First-principles data

MACE-MPA-0 (machine-learned potential) run on CaSrTi2O6 [Pmm2] finished: cell volume V = 122.5 Å³, number of formula units Z = 1
SevenNet-l3i5 (machine-learned potential) run on Sc2SiO [R-3m] finished: cell volume V (hexagonal axes, Z = 3) = 184.4 Å³
r²SCAN run on FrLiAmO3 [Cmcm] finished: volume of the conventional unit cell = 424.6 Å³, number of atoms in the cell = 24, volume per atom = 17.69 Å³
r2SCAN+rVV10 run on AuNb4P2S20 [C2/c] finished: unit cell volume (108 atoms) = 2416 Å³